Computed values

PET-MAD, by classical dynamics gives LiCaN in Pnma (element: Li, temperature: 600, vacancies: 2) (remark: perhaps an upper limit) a log₁₀ of the lithium self-diffusion coefficient (or its upper limit) from molecular dynamics with a universal machine-learning potential at 600 K with 2% of Li sites vacant of -5.67 cm²/s.